Simulation summary

Formula	Space group	Method	HSE06 separation of the Weyl nodes closest to the Fermi level [Å⁻¹]	log10 of the conduction electron concentration in cm⁻³ at 300 K (HSE06)
TaSe	R-3m, No. 166	HSE06 with spin-orbit coupling	0.00	20.7